Ga3Ir4Sc in P4/mmm, #123; DFT (r2SCAN); bare Drude plasma energy 3.84 eV; minimum unscreened plasma energy over polarizations 3.47 eV; energy of the lowest plasmon mode 20.12 eV; solar absorptance α_s (opaque) 48 %; T_lum (film thickness 10 nm) 26 %; hyperbolic window width 0.00 eV
MoW4V5 in P4/mmm, #123; DFT (r2SCAN); bare Drude plasma energy 7.37 eV; minimum unscreened plasma energy over polarizations 6.91 eV; energy of the lowest plasmon mode 11.85 eV; solar absorptance α_s (opaque) 35 %; T_lum (film thickness 10 nm) 17 %; hyperbolic window width 0.00 eV
Ba2Ag3In4Ge in P-4m2; DFT (r2SCAN); bare Drude plasma energy 4.09 eV; minimum unscreened plasma energy over polarizations 2.59 eV; energy of the lowest plasmon mode 10.26 eV; quasi-static Q_LSPR (−ε_1/ε_2) at 633 nm 0.62; solar absorptance α_s (opaque) 37 %; T_lum (film thickness 10 nm) 35 %
Ga2Mg3Ca2 in C2/m, #12; DFT (r2SCAN); bare Drude plasma energy 4.39 eV; minimum unscreened plasma energy over polarizations 2.73 eV; energy of the lowest plasmon mode 11.57 eV; quasi-static Q_LSPR (−ε_1/ε_2) at 633 nm 0.79; solar absorptance α_s (opaque) 31 %; T_lum (film thickness 10 nm) 29 %
Pd4TiMg3 in P4/mmm, #123; DFT (r2SCAN); bare Drude plasma energy 4.85 eV; minimum unscreened plasma energy over polarizations 4.75 eV; energy of the lowest plasmon mode 12.38 eV; quasi-static Q_LSPR (−ε_1/ε_2) at 633 nm 0.63; solar absorptance α_s (opaque) 34 %; T_lum (film thickness 10 nm) 35 %
Cu12Sb4S13 in I-43m, #217; DFT (r2SCAN); bare Drude plasma energy 0.96 eV; energy of the lowest plasmon mode 19.04 eV; solar absorptance α_s (opaque) 70 %; T_lum (film thickness 10 nm) 48 %; mean imaginary part of the interband dielectric function from 800 to 2500 nm 3.6
AgPdCaSr in F-43m, #216; DFT (r2SCAN); bare Drude plasma energy 5.16 eV; energy of the lowest plasmon mode 9.37 eV; quasi-static Q_LSPR (−ε_1/ε_2) at 633 nm 0.99; solar absorptance α_s (opaque) 38 %; T_lum (film thickness 10 nm) 46 %; mean imaginary part of the interband dielectric function from 800 to 2500 nm 13
YbRbS2 in R-3m, #166; r²SCAN+rVV10; bare Drude plasma energy 0.66 eV; energy of the lowest plasmon mode 11.91 eV; solar absorptance α_s (opaque) 84 %; T_lum (film thickness 10 nm) 91 %; mean imaginary part of the interband dielectric function from 800 to 2500 nm 2.2